DFT results

Ti₂Pb₂Rb₂O₇ (P3̄m1, No. 164) was studied in r2SCAN meta-GGA, where its unit-cell volume (Z = 1) equals 258.1 Å³.